DFT results

Rh$_{2}$Cu$_{3}$Al$_{3}$ (P$\bar{6}$m2, no. 187) by PBE => unit-cell volume 117.0 Å³, number of formula units Z 1
Zr4MoGa (P4/mcc) by HSE06 => unit-cell volume 246.7 Å³, number of atoms in the cell 12
MgHg$_{2}$SeTe$_{2}$ (P3m1, no. 156) by r2SCAN+D3(BJ) => unit-cell volume 193.9 Å³, number of formula units Z 1, volume per atom 32.32 Å³
TiP4 (Cmmm) by r2SCAN => unit-cell volume 162.6 Å³, number of atoms in the cell 10
CoNiGe$_{2}$Si$_{2}$ (R$\bar{3}$m, no. 166) by r2SCAN => unit-cell volume (hexagonal axes, Z = 3) 247.4 Å³
Cs$_{3}$HBr$_{2}$ (P$\bar{6}$m2, no. 187) by LDA => unit-cell volume (Z = 1) 231.0 Å³
Co$_{4}$Ni$_{3}$ (P6$_{3}$/m, no. 176) by MEAM (force field) => unit-cell volume (14 atoms) 154.1 Å³
Ag$_{3}$Mg$_{2}$AuGe$_{2}$Te$_{8}$ (P$\bar{4}$, no. 81) by r2SCAN+rVV10 => unit-cell volume 499.7 Å³, number of formula units Z 1
Al$_{7}$P$_{3}$Sb$_{4}$ (C2, no. 5) by PET-OMat-S (machine-learned potential) => unit-cell volume 719.3 Å³, number of formula units Z 2, volume per atom 25.69 Å³
Li$_{5}$BiO (Cmcm, no. 63) by r2SCAN => unit-cell volume (Z = 4) 455.3 Å³
Sr$_{6}$Ag$_{5}$In (Immm, no. 71) by r2SCAN => unit-cell volume (Z = 2) 727.9 Å³, volume per atom 30.33 Å³
NaLiCl$_{2}$ (P4/mmm, no. 123) by r2SCAN+rVV10 => unit-cell volume 77.20 Å³, number of formula units Z 1, volume per atom 19.30 Å³